Calculated properties

tin dioxide (SnO2) in P3221, No. 154 | DFT (LDA) | unit cell volume: 132.0 Å³ | number of formula units Z: 3
CdCrF6 in R-3 | DFT-r2SCAN | unit cell volume (hexagonal axes, Z = 3): 319.5 Å³
diamond-cubic germanium in Fd-3m, No. 227 | GFN1-xTB (tight binding) | unit cell volume (8 atoms): 195.1 Å³
MoP2 in C2/m | SevenNet-l3i5 (machine-learned potential) | unit cell volume: 178.3 Å³ | number of atoms in the cell: 12
MoW6Al in C2/m | r2SCAN+SOC | cell volume: 251.3 Å³ | number of atoms in the cell: 16
AlTi2Sb3 in P-4m2, No. 115 | rSCAN | unit cell volume: 122.2 Å³ | number of atoms in the cell: 6
ScLi3As2 in P-3m1, No. 164 | DFT-PBEsol | cell volume V (6 atoms): 93.22 Å³ | volume per atom: 15.54 Å³
C15 Ni2Zr | DFT-PBEsol | volume of the conventional unit cell (Z = 8): 324.6 Å³
La2MgNi16 in R3m | DFT-r2SCAN | cell volume V (hexagonal axes): 739.9 Å³ | number of formula units Z: 3
ordered Hg0.5Zn0.5S in P3m1, No. 156 | SevenNet-l3i5 (machine-learned potential) | conventional cell volume (4 atoms): 94.07 Å³
Ir7Rh2 in P-31m | r2SCAN+SOC | cell volume (9 atoms): 127.0 Å³
InPbI3 in Cmcm | AM05 | cell volume V (Z = 4): 800.4 Å³
C9H12Br2CuN4O3 in P-1, No. 2 | r2SCAN+rVV10 | unit-cell volume (Z = 2): 641.1 Å³ | volume per atom: 10.34 Å³
strontiofluorite (strontium fluoride) | PET-MAD-S 1.6+D3(BJ) (machine-learned potential) | cell volume V (12 atoms): 192.7 Å³
Ga6Fe6Er in Immm, No. 71 | DFT-r2SCAN | cell volume V: 366.6 Å³ | number of atoms in the cell: 26 | volume per atom: 14.10 Å³
Cu5Au in P4/mmm, No. 123 | DFT-HSE06 | cell volume V: 78.19 Å³ | number of atoms in the cell: 6 | volume per atom: 13.03 Å³
zinc aluminate (ZnAl2O4) in Cmcm, No. 63 | DFT-PBEsol | cell volume: 243.4 Å³ | number of formula units Z: 4 | volume per atom: 8.693 Å³
ordered Mg0.75Cd0.125Zn0.125O in P2/m, No. 10 | PET-MAD-S 1.6 (machine-learned potential) | cell volume V: 157.5 Å³ | number of atoms in the cell: 16
Y3BiO in Pm-3m | DFT-HSE06 | unit cell volume (5 atoms): 109.9 Å³
Ni2GeSi in P21, No. 4 | DFT-PBE | volume of the conventional unit cell: 99.57 Å³ | number of formula units Z: 2 | volume per atom: 12.45 Å³
Zn3Zr2Hf in P4/mmm, No. 123 | DFT-PBEsol | unit cell volume (6 atoms): 105.9 Å³ | volume per atom: 17.65 Å³
ScTeSe4 in C2/m, No. 12 | rev-vdW-DF2 | unit cell volume (Z = 2): 310.0 Å³
GaAg2Ca2 in C2/m, No. 12 | DFT-r2SCAN | cell volume: 485.2 Å³ | number of atoms in the cell: 20
Mg2NbZr3C2 in P3m1, No. 156 | DFT-PBEsol | unit cell volume (Z = 1): 142.8 Å³ | volume per atom: 17.85 Å³